DFT results

Crystal, Space group, Theory, Result, lab value
B2 MgTl, "Pm3̄m, #221", DFT-r2SCAN, energy above hull 12 meV/atom; cohesive energy 1.93 eV/atom; states at Fermi level 0.34 per eV per atom; unenhanced Sommerfeld coefficient 1.62 mJ/(mol K²); density 7.93 g/cm³; formation energy with spin-orbit coupling -0.066 eV/atom, formation enthalpy = -12 kcal/mol (298 K)
Sr2Ag3Sn5, Ibam, DFT-r2SCAN, energy above hull 14 meV/atom; cohesive energy 3.21 eV/atom; states at Fermi level 0.22 per eV per atom; unenhanced Sommerfeld coefficient 5.3 mJ/(mol K²); density 6.84 g/cm³; formation energy with spin-orbit coupling -0.363 eV/atom, -
Rh₂NbGa, "I4/mmm, #139", DFT-r2SCAN, energy above hull 0.0 meV/atom; cohesive energy 5.73 eV/atom; states at Fermi level 0.35 per eV per atom; unenhanced Sommerfeld coefficient 3.28 mJ/(mol K²); density 10.4 g/cm³, -
Ni₂PdGe₄, "R3̄m, #166", DFT-r2SCAN, energy above hull 46 meV/atom; cohesive energy 4.36 eV/atom; states at Fermi level 0.30 per eV per atom; unenhanced Sommerfeld coefficient 4.90 mJ/(mol K²); density 8.03 g/cm³, -